Crystal & Space group & Case & Functional & Result \\
\hline
CuEuTeF(101) surface & P4/nmm, #129 & Te termination above CuF, from the bulk band edges & HSE06 hybrid DFT & surface electron affinity 2.61 eV \\
Al11NbCa & C2/m, #12 & - & r2SCAN meta-GGA & field gradient Vzz (Ca) -3.00 ×10²¹ V/m²; field gradient's asymmetry (Ca) 0.13; quadrupole coupling size (Ca) 2.96 MHz; highest NQR line (Ca) 0.633 MHz; field gradient Vzz (Nb) 3.50 ×10²¹ V/m²; field gradient's asymmetry (Nb) 0.29 \\